Calculations on Sr8Mo6O21 (R3) (no spin) with DFT-r2SCAN yield a cell volume per atom of 13 A^3/atom.
Calculations on Ti2Co2La3SrO12 (C222, No. 21) with r2SCAN+U yield a volume dependence of the magnetic moment, ∂ln m/∂ln V of 0.01 and a bulk modulus (K) of 181 GPa.
Calculations on tetragonal TaNi2(112) deposited on orthorhombic LaBO3(101) with r2SCAN+rVV10 (remark: this method failed a lab check: work of separation) yield a work of separation of 1.57 J/m^2.
Calculations on Zn2RhY (Cmcm, No. 63) with DFT-r2SCAN yield an absorptive part of the interband relative permittivity at 3 eV of 13 and an absorptive part of the interband relative permittivity at 5 eV of 5.4.
Calculations on PtIrSc2 (P4/mmm, No. 123) with DFT-r2SCAN yield a ρ_calc of 11.57 g/cm3, a decomposition energy ΔEd (compound minus competing phases) of 13 meV per atom, an atomisation energy per atom of 6.42 eV atom⁻¹ and a density of states at the Fermi level of 0.41 per eV per atom.
With r2SCAN+rVV10, we obtain for CuMoTeO6 (P21212) (at 300 K) a lattice thermal conductivity κL in the a direction of 3.1 W m⁻¹ K⁻¹ and a lattice thermal conductivity along the b axis of 3.1 W m⁻¹ K⁻¹.
With DFT-r2SCAN, we obtain for IrTi2 (I4/mmm, No. 139) a resistivity–mean free path product along the worst axis of 22.8 ×10⁻¹⁶ Ω m².
Calculations on ordered BaTe0.2Se0.8 (Immm, No. 71) with r2SCAN+rVV10 yield a vibrational contribution to the free energy at 50 K of 16 meV per atom, a vibrational contribution to the free energy at 100 K of 9 meV per atom, a vibrational contribution to the free energy at 200 K of -22 meV per atom, a vibrational contribution to the free energy at 298 K of -64 meV per atom, a vibrational contribution to the free energy at 600 K of -239 meV per atom and a vibrational contribution to the free energy at 1000 K of -531 meV per atom.
With r2SCAN, Reuss's bound at 300 K, we obtain for Ga2SiO5 (Pnnm) a r2SCAN-calculated K_Reuss at 300 K of 132.2 GPa.
Calculations on L21 InPd2Sc with DFT-r2SCAN yield an enthalpy of formation of -0.9 eV atom⁻¹.
Calculations on OsScNaH6 (F-43m, No. 216) with DFT-r2SCAN yield a direction-averaged hole mass mh (harmonic mean) of 4.994 m₀.
Measurements on Lu2O3 (cubic, Ia-3) find a density of 9.41 g/cm³ (298 K). Calculations on A-type lutetium oxide (P-3m1, No. 164) with DFT-PBEsol yield a ρ_calc of 10.51 g/cm3, an average nearest-neighbor distance of 2.215 Å, an a-axis lattice constant of 3.563 Å, a unit-cell edge length c of 5.718 Å and an average nearest-neighbor distance at the 7-coordinate Lu site of 2.315 Å.
Calculations on a (100)-oriented surface of BiAuCaSe3 (P21/m, No. 11) (15.1 Å thick) with SCAN+rVV10 (remark: doubtful: it includes the strain energy of another functional's geometry) yield a surface energy of 0.5 J/m^2.
With DFT-r2SCAN, we obtain for ordered Sr0.5Ca0.5Al2O4 (Imm2, No. 44) a modulus of rigidity (G) of 54 GPa and a Young's modulus E of 137 GPa.
With DFT-r2SCAN, we obtain for Ga12PdCa2 (P4/mmm, No. 123) an absorptive part of the interband relative permittivity at 3 eV of 19 and an absorptive part of the interband relative permittivity at 5 eV of 5.7.
Calculations on Ag2BaSiSe2S2 (C2, No. 5) with r2SCAN+rVV10 and r2SCAN yield a C11 of 89.2 GPa, a C12 of 29.7 GPa, a C13 of 36.7 GPa, a C22 of 57.2 GPa, a C23 of 32.6 GPa and a C33 of 88.6 GPa.
Calculations on CaFe2O4-type strontium yttrium oxide with DFT-r2SCAN yield a conduction-band effective mass of 0.82 m₀.
Calculations on MnNb4C2S4 (P2/m) with DFT-r2SCAN yield a shortest Nb–C distance of 2.20 Å and a shortest Mn–S distance of 2.49 Å.
Calculations on Zn2Ba2B6O13 (P-1, No. 2) with DFT-r2SCAN yield a Fröhlich α (electrons) of 3.83, a binding energy of the electron polaron of 170 meV, an electron polaron mass of 1.5 m₀ and a mean longitudinal optical phonon energy of 41 meV.
Calculations on Ir2RhO6 (P321, No. 150) with DFT-r2SCAN yield a mean Rh Bader volume of 10.8 Å^3, a mean Ir Bader volume of 11.9 Å^3 and a mean O Bader volume of 9.8 Å^3.
With PBEsol+SOC, we obtain for NiCuAg2 (Cmmm, No. 65) (superlattice, 1/1 stacking) a DOS within ~0.4 eV of EF of 0.680 states/eV per atom.
Calculations on tetragonal CaZnF4(001) deposited on cubic KBr(100) with r2SCAN+rVV10 yield a work of separation of 0.328 J/m^2, a shortest film–substrate distance of 2.59 Å and an interface dipole potential step ΔV of 1.24 eV.
Calculations on Sn2RhSc (Cmcm, No. 63) with DFT-r2SCAN yield a tin electric field gradient (Vzz) of 13.5 ×10²¹ V/m² and an EFG asymmetry parameter η at the Sn site of 0.58.
With HSE06 with spin–orbit coupling, we obtain for holes in In2AlP3 (I-4m2) a (S²σ/τ)_max at T = 300 K subject to abs(S) ≥ 100 μV/K of 8.9 ×10¹⁰ W/(m K² s) and a (S²σ/τ)_max at T = 600 K subject to abs(S) ≥ 100 μV/K of 36 ×10¹⁰ W/(m K² s).